{"formula": "MgCd2Hg2Te5", "sg": "R3m", "case": "+2% biaxial strain in the (0001) plane", "xc": "MVS", "calculated minimum vertical band gap [eV]": 1.488}
{"formula": "CePb₂NaS₄", "sg": "No. 10", "xc": "r2SCAN+rVV10", "energy above hull (E_hull) [meV per atom]": 29, "crystal binding energy relative to isolated atoms [eV per atom]": 4.34, "crystal density [g/cm^3]": 5.80, "DFT+SOC formation energy [eV per atom]": -1.261}
{"formula": "3R-TaS2", "sg": "R3m", "experiment": "TaS2 (hexagonal, P63/mmc): density 6.86 g/cm³", "xc": "optB86b-vdW", "crystal density [g/cm^3]": 7.01, "energy relative to competing phases [meV per atom]": -5, "DOS at the Fermi level [per eV per atom]": 0.79}
{"formula": "gillespite I (FeBaSi₄O₁₀)", "experiment": "refractive index 1.619 (gillespite, at 589 nm, along c), size of the birefringence 0.002 (gillespite, single crystal, at 589 nm)", "xc": "r2SCAN+U and HSE06", "optical dielectric constant": 2.56, "lattice contribution to the static dielectric constant": 4.00, "refractive index n": 1.60, "optical birefringence": 0.009, "electronic zero-frequency reflectivity R(0)": 0.053, "αel [Å³ per formula unit]": 18.8}
{"formula": "Ga₂MgGeN₄", "sg": "No. 6", "xc": "SevenNet-0 (machine-learned potential)", "lowest optical phonon frequency at Γ (imaginary shown as negative) [1/cm]": 130.2}
{"formula": "CoGe", "sg": "No. 62", "case": "(100) facet, 8.0 Å thin film", "xc": "DFT-PBEsol", "work function [eV]": 4.8}
{"formula": "gurimite (V₂Ba₃O₈)", "xc": "DFT-r2SCAN", "rate of change of the band gap with pressure [meV/GPa]": 16.8, "calculated dE_g/d ln V [eV]": -1.31, "calculated direct-gap volume deformation potential aV [eV]": -1.28, "hydrostatic bulk modulus [GPa]": 77.9}
{"formula": "BaHAsO4·H2O", "sg": "Pbca", "xc": "DFT-r2SCAN", "EFG tensor eigenvalue Vzz for Ba [×10²¹ V/m²]": 8.45, "asymmetry parameter of the electric field gradient at Ba": 0.56, "size of the Ba NMR quadrupolar coupling CQ [MHz]": 48.2, "highest NQR transition frequency for Ba [MHz]": 25.3, "EFG tensor eigenvalue Vzz for As [×10²¹ V/m²]": 10.3, "asymmetry parameter of the electric field gradient at As": 0.08}